First-principles data

YAuSi (Pmmm) by r²SCAN -> electrons per atom (filled shells, Y 4d) 2.1, band centre from the Fermi level (filled shells, Y 4d) -2.80 eV, electrons per atom (filled shells, Au 5d) 9.5, band centre from the Fermi level (filled shells, Au 5d) -5.55 eV, electrons per atom (filled shells, Si 3p) 3.2, band centre from the Fermi level (filled shells, Si 3p) -3.38 eV
Na2Pb3PaSe6 (C2/m) by r2SCAN+rVV10 -> site moments (Pa) 0.99 μB
Nb8SnAu3C4 (Imm2) by r²SCAN -> formation energy -0.53 eV per atom
Ti2V2C3(001) slab (C2/m), outermost layer V, subsurface C by r²SCAN -> outer atoms move out from slab middle (V) -0.12 Å